r²SCAN+rVV10 gives potassium zinc antimonide (KZnSb₂) (P4/nmm) a unit cell volume of 239.5 Å³ and a number of formula units Z of 2.
r²SCAN+U predicts that HgFe₂O₄ (mercury ferrite) (Fd-3m) has a volume of the unit cell (56 atoms) of 683.8 Å³.
PET-OMAD-S (machine-learned potential) gives Pt₄As₇N (R3) a unit-cell volume (hexagonal axes, Z = 3) of 609.4 Å³.
HSE06 gives Ba₅Mg₆ intermetallic (P-6m2) a unit cell volume (Z = 1) of 450.3 Å³ and a volume per atom of 40.94 Å³.